Calculated properties

Calculations on Ba2LaPaO6 in Fm-3m with r²SCAN yield a unit cell volume (40 atoms) of 740.4 Å³.

With r2SCAN+rVV10, we obtain for Mg4Se3S in I-42m, No. 121 a unit cell volume (16 atoms) of 401.8 Å³.

With r2SCANh, we obtain for Mg8Hg8Zn16SeS31 in Cm a cell volume V (128 atoms) of 2794 Å³ and a volume per atom of 21.83 Å³.

With r²SCAN, we obtain for BaPtSi3 in I4mm, No. 107 a cell volume (Z = 2) of 197.3 Å³.

With HSE06+D3, we obtain for Hf3ZrS2Se6 in Pm, No. 6 a volume of the unit cell (12 atoms) of 300.7 Å³.

Calculations on TiIrCo2 in P4/mmm, No. 123 with GGA-PBEsol yield a volume of the conventional unit cell of 48.33 Å³, a number of formula units Z of 1 and a volume per atom of 12.08 Å³.

Calculations on ZrAuZn in P6_3/mmc, No. 194 with r²SCAN yield a cell volume V (6 atoms) of 105.2 Å³.

Calculations on Cs2NaAlCl6 in Fm-3m, No. 225 with LDA yield a volume of the conventional unit cell of 993.0 Å³ and a number of atoms in the cell of 40.

With r²SCAN, we obtain for UPdGa5 in P4/mmm, No. 123 a volume of the conventional unit cell of 128.7 Å³ and a number of atoms in the cell of 7.

Calculations on Ag2CdSiS2Se2 in Fmm2 with r²SCAN yield a cell volume (32 atoms) of 765.8 Å³.

With r²SCAN, we obtain for BeO (beryllium oxide) in P6_3/m, No. 176 a unit cell volume of 97.07 Å³, a number of formula units Z of 6 and a volume per atom of 8.089 Å³.

With r²SCAN, we obtain for CuZr3PS4 in P2/m, No. 10 a volume of the unit cell (18 atoms) of 358.6 Å³.

Calculations on Mg2InBi in P4/mmm with LDA yield a cell volume (4 atoms) of 95.92 Å³.

Calculations on Ti3Si3N8 in Pm with GGA-PBEsol yield a cell volume of 167.9 Å³ and a number of atoms in the cell of 14.

With MACE-MPA-0 (machine-learned potential), we obtain for TaWIr6 in P-6m2, No. 187 a conventional cell volume of 119.2 Å³ and a number of formula units Z of 1.

With r²SCAN, we obtain for kyanite (Al2SiO5) a cell volume V of 293.2 Å³ and a number of formula units Z of 4.

Calculations on HfZr5MnZn5 in Imm2, No. 44 with SevenNet-0 (machine-learned potential) yield a unit cell volume of 438.6 Å³ and a number of formula units Z of 2.

With GGA-PBEsol, we obtain for WSi in P-6m2, No. 187 a volume of the unit cell (2 atoms) of 29.37 Å³.

With GGA-PBEsol, we obtain for LaBiAl2O6 in I-42m, No. 121 a unit cell volume of 214.7 Å³ and a number of formula units Z of 2.

Calculations on GaB7N8 in P3m1, No. 156 with PET-MAD-S 1.6 (machine-learned potential) yield a conventional cell volume of 104.3 Å³ and a number of atoms in the cell of 16.

With GFN1-xTB (tight binding), we obtain for Sn3Si in Pmma, No. 51 a unit cell volume of 245.1 Å³ and a number of formula units Z of 2.

With r²SCAN, we obtain for Li2Ta7C6N2 in P-3m1, No. 164 a unit cell volume of 179.7 Å³ and a number of atoms in the cell of 17.

With PBE0, we obtain for layered LiVO2 a volume of the unit cell (hexagonal axes) of 106.9 Å³ and a number of atoms in the cell of 12.

With r²SCAN, we obtain for InAl3Sb4 in Amm2, No. 38 a unit cell volume of 493.8 Å³ and a number of formula units Z of 2.